Simulation summary

| formula | symmetry | case | functional | electronic heat capacity coefficient γ [mJ/(mol K²)] |
|---|---|---|---|---|
| Zr2Ti4FeAs2 | Amm2 | - | PBEsol+DMFT | 27.927 |
| V2CrCo9 | P4/mmm | - | PBEsol+DMFT | 34.14 |
| TaNbSi | Fmmm | (110) surface, 4.4 Å film | PBEsol+DMFT | 5.415 |
| ScNiP(010) slab | Pnma | 3.7-Å-thick slab | PBEsol+DMFT | 5.865 |
| La4NiGa3 | Pmm2 | - | PBEsol+DMFT | 22.680 |
| Mn2MoN | P-6m2 | - | PBEsol+DMFT | 18.288 |
| NbAu2Zn | Fm-3m | - | PBEsol+DMFT | 6.548 |
| Y3Pd2Ga | P4/mmm | - | PBEsol+DMFT | 8.340 |
| titanium ditelluride (TiTe2) | P63mc | keeping the ZrTe2 lattice | PBEsol+DMFT | 4.617 |
| LaCoP | I41md | keeping the LaRhP lattice | PBEsol+DMFT | 13.341 |
| HfPtNiZn | F-43m | - | PBEsol+DMFT | 6.192 |
| Hf2MoCo6Al3 | P4/mmm | keeping the Ti2MoCo6Al3 lattice | PBEsol+DMFT | 36.86 |